P-type carriers in AgKSe (space group P4/nmm) was studied in HSE06 + spin-orbit coupling, where its S at carrier concentration 1e+18 cm⁻³ and T = 900 K equals 697 μV/K, its S at carrier concentration 1e+19 cm⁻³ and T = 900 K equals 500 μV/K, its S at carrier concentration 1e+20 cm⁻³ and T = 900 K equals 306 μV/K and its S at carrier concentration 1e+21 cm⁻³ and T = 900 K equals 135 μV/K.